With DFT-r2SCAN, we obtain for Fe4GaSb3 (P63/mmc) a unit cell volume (Z = 2) of 285.3 Å³.
With r2SCAN+rVV10, we obtain for Hf3As2S4 (P-3m1) a unit cell volume (Z = 1) of 203.9 Å³ and a volume per atom of 22.66 Å³.
With BLYP, we obtain for KYbW2O8 (C2/c) a unit cell volume of 675.4 Å³ and a number of atoms in the cell of 48.
Calculations on Ag3AuBa8 (R-3m) with r2SCAN+rVV10 yield a unit cell volume (hexagonal axes, 36 atoms) of 1779 Å³ and a volume per atom of 49.43 Å³.
Calculations on RbKSc18Zr8O4 (Pmm2) with DFT-r2SCAN yield a unit cell volume of 700.5 Å³, a number of formula units Z of 1 and a volume per atom of 21.89 Å³.
Calculations on CoGaMnTa (F-43m) with MACE-MPA-0 (machine-learned potential) yield a unit cell volume (Z = 4) of 212.9 Å³.
Calculations on MgO5SiSn (Pnnm) with r2SCAN+rVV10 yield a unit cell volume of 409.3 Å³, a number of atoms in the cell of 32 and a volume per atom of 12.79 Å³.
With DFT (LDA), we obtain for CSnTi2 MAX phase a unit cell volume (Z = 2) of 113.4 Å³.
With r2SCAN+rVV10, we obtain for Sb3Sc5Te2 (Immm) a unit cell volume (20 atoms) of 504.0 Å³.
Calculations on AlS3Ti (C2/m) with r2SCAN+rVV10 yield a unit cell volume (80 atoms) of 1459 Å³.
With DFT-PBEsol, we obtain for ordered Al0.5Ga1.5SbBi (Fmm2) a unit cell volume (32 atoms) of 966.8 Å³ and a volume per atom of 30.21 Å³.
With DFT-PBE, we obtain for Ba3OPb2SSr3 (I-42m) a unit cell volume (40 atoms) of 1432 Å³.
With PET-OMAD-S (machine-learned potential), we obtain for BiMg6Sb3 (Cm) a unit cell volume of 522.7 Å³ and a number of atoms in the cell of 20.
With DFT-PBE, we obtain for PtSiU (Pnma) a unit cell volume (Z = 4) of 224.0 Å³.
Calculations on Li2As (P-62c) with DFT-r2SCAN yield a unit cell volume of 280.6 Å³ and a number of formula units Z of 6.
With DFT (LDA), we obtain for MgS2Sn (P-6m2) a unit cell volume (Z = 2) of 219.5 Å³.
With r2SCAN+D3(BJ)+SOC, we obtain for Nb3Mo3Al2 (Pmm2) a unit cell volume (8 atoms) of 127.7 Å³ and a volume per atom of 15.96 Å³.
Calculations on cubic Laves phase LaRh2 with rVV10 yield a unit cell volume (Z = 8) of 470.2 Å³ and a volume per atom of 19.59 Å³.
With DFT (LDA), we obtain for PbS2Sn (Amm2) a unit cell volume (Z = 2) of 187.0 Å³.
With BEEF-vdW, we obtain for STe5Ti3 (P3m1) a unit cell volume of 247.7 Å³, a number of formula units Z of 1 and a volume per atom of 27.52 Å³.
With DFT-r2SCAN, we obtain for Mn4NbTi5 (P4/mmm) a unit cell volume (Z = 1) of 144.2 Å³.
With DFT-r2SCAN, we obtain for Na2Te3Tl3 (I-42m) a unit cell volume of 1016 Å³, a number of atoms in the cell of 32 and a volume per atom of 31.74 Å³.
With r2SCAN+rVV10, we obtain for LaP3Zn3 (R3m) a unit cell volume (hexagonal axes) of 423.4 Å³ and a number of atoms in the cell of 21.
Calculations on C3Ge13 (R3m) with PET-MAD-S 1.6 (machine-learned potential) yield a unit cell volume (hexagonal axes, 48 atoms) of 887.3 Å³.
Calculations on FeKNaO3 (C2/c) with r2SCAN+U yield a unit cell volume of 324.2 Å³, a number of formula units Z of 4 and a volume per atom of 13.51 Å³.
Calculations on Al4As3ScSe3 (Pmm2) with rMS-RPBEl yield a unit cell volume of 290.2 Å³ and a number of atoms in the cell of 11.
With optB88-vdW, we obtain for antiperovskite OSnSr3 a unit cell volume (Z = 1) of 137.1 Å³.
With DFT-r2SCAN, we obtain for Ga2Mg3Y (Immm) a unit cell volume (24 atoms) of 521.8 Å³.
Calculations on HfSnO4 (I-4m2) with vdW-DF yield a unit cell volume (12 atoms) of 179.7 Å³.
Calculations on vulcanite CuTe (Pmmn) with r2SCAN+rVV10 yield a unit cell volume of 90.84 Å³, a number of atoms in the cell of 4 and a volume per atom of 22.71 Å³.
Calculations on La3Si2C2 (I4/mmm) with DFT-HSE06 yield a unit cell volume of 300.6 Å³ and a number of atoms in the cell of 14.
Calculations on Ca2NbNdO6 (P21) with DFT-r2SCAN yield a unit cell volume of 268.2 Å³, a number of atoms in the cell of 20 and a volume per atom of 13.41 Å³.